DFT results

r2SCAN+rVV10 gives Fm-3m LaMg3(100) on Fm-3m Cu(100), fit 2 a separation work of 2.20 J m⁻², a minimum distance across the interface d_min of 2.61 Å and a CPD of -1.47 eV.
PBEsol gives a (001)-oriented surface of ZrSnO4 [C2/c] (7.6 Å thick) a theoretical bandgap energy of 2.44 eV.